Computed values

CoRu5 [P-6m2] by r2SCAN => magnetic moment 0.00 μB per formula unit
TaWSi4 [P4/mmm, no. 123] by r2SCANh => net moment 0.00 μB/formula unit
L12 Pd3Sn [Pm-3m, no. 221] by r2SCAN => net magnetisation per formula unit 0.00 μB
Mg4InFeO7 [P63/mmc] by r2SCAN (remark: another spin order may be lower) => net magnetic moment 4.99 μB per formula unit
CoNiCu2 [R-3m, no. 166] by r2SCAN (remark: another spin order may be lower) => magnetic moment 2.03 μB/formula unit
TiNb2C3 [C2/m, no. 12] by r2SCAN => total magnetic moment per formula unit 0.00 μB
sodium sulphate [Fd-3m, no. 227] by r2SCAN => magnetic moment 0.00 μB/formula unit
indium(I) bromide [Cmcm, no. 63] by r2SCAN+U => net magnetisation per formula unit 0.00 μB